1. 1T-chromium ditelluride in P-3m1, no. 164: r²SCAN+rVV10 total magnetization per formula unit 2.58 Bohr magnetons
2. Si2OBr6 in P42nm: r²SCAN total magnetization per formula unit 0.00 Bohr magnetons
3. potassium pentafluoromanganate(III) in P4/mmm, no. 123: LDA+U (remark: not the ground state) total magnetization per formula unit 4.0 Bohr magnetons
4. Co5Fe2 in C2/m: N12 total magnetization per formula unit 12.57 Bohr magnetons
5. K2NaInP2 in Ibam: HSE06 total magnetization per formula unit 0.00 Bohr magnetons
6. Cu4 O8 Ti3 in R32, no. 155: r²SCAN+U total magnetization per formula unit 0.00 Bohr magnetons
7. K7(O2)6Cl in R-3: r²SCAN total magnetization per formula unit 6.0 Bohr magnetons
8. Cr3 Hf1 N2 Zn2 in Cm, no. 8: r²SCAN (remark: another spin order may be lower) total magnetization per formula unit 6.64 Bohr magnetons